Calculated properties

gallium nitride by vdW-DF3-opt1 => calculated smallest direct gap 1.779 eV [experiment: band gap 3.4 eV (hexagonal)]